Computed values

Within r2SCAN, Sr2RuRh3Si4 in P-4m2 is found to have a computed band gap E<sub>g</sub> of 0.00 eV.
Within r2SCAN, ZrCo2Ge2 in I4/mmm is found to have a computed band gap E<sub>g</sub> of 0.00 eV.
UNiP2 in P4/nmm was studied in LDA, where its computed band gap E<sub>g</sub> equals 0.00 eV.
BeMgGe<sub>2</sub>P<sub>4</sub> in I-4 (biaxially strained by +1% in the (110) plane) was studied in SCAN0, where its computed band gap E<sub>g</sub> equals 2.68 eV.
HfSrNaSbO<sub>6</sub> in F-43m was studied in HSE06, where its computed band gap E<sub>g</sub> equals 5.46 eV.
Within HSE06, Na3Y(BO3)2 in P21/c is found to have a computed band gap E<sub>g</sub> of 5.57 eV.
Within PBE0, KSnSO<sub>4</sub>F in P-1 is found to have a computed band gap E<sub>g</sub> of 5.82 eV.
Experimentally, TeO2 (α, P41212) has an optical gap of 3.75 eV. γ-tellurium dioxide was studied in GW (G0W0 from r²SCAN), where its computed band gap E<sub>g</sub> equals 4.81 eV.
Within r²SCAN+U+rVV10, Fe<sub>2</sub>TlNaCl<sub>8</sub> in C2/m is found to have a computed band gap E<sub>g</sub> of 2.59 eV.
Within HSE06, LaPS in Pnma (uniaxially strained by +3% along [100], zero transverse strain) is found to have a computed band gap E<sub>g</sub> of 0.73 eV.
Within an optimally tuned hybrid with spin-orbit coupling, BeZnO<sub>2</sub> in Pna2<sub>1</sub> is found to have a computed band gap E<sub>g</sub> of 6.00 eV.
Within HSE06, Cr<sub>6</sub>O<sub>11</sub> in P-1 is found to have a computed band gap E<sub>g</sub> of 1.25 eV.
Al<sub>2</sub>SrGe<sub>2</sub>O<sub>8</sub> in P-3 was studied in HSE06, where its computed band gap E<sub>g</sub> equals 5.73 eV.
Within r²SCAN+D3, In<sub>2</sub>BP<sub>3</sub>O<sub>12</sub> in P6<sub>3</sub>/m is found to have a computed band gap E<sub>g</sub> of 4.92 eV.
Within r2SCAN, Zr<sub>2</sub>HfSc in P4/mmm is found to have a computed band gap E<sub>g</sub> of 0.00 eV.
InNi<sub>4</sub>La<sub>2</sub>Sb<sub>3</sub> in P-4m2 was studied in HSE06, where its computed band gap E<sub>g</sub> equals 0.00 eV.